DFT results

gamma-lithium metaborate, p-type transport by r²SCAN+SOC → highest power factor over relaxation time (300 K) 25 ×10¹⁰ W/(m K² s), highest power factor over relaxation time (600 K) 57 ×10¹⁰ W/(m K² s), highest power factor over relaxation time (900 K) 68 ×10¹⁰ W/(m K² s)